Simulation summary

We ran DFT-r2SCAN on Ag₂Sc₄BiAsSe₄ [C222, #21] and found that its mean bond length at the Bi site for 4-fold coordination is 2.874 angstrom.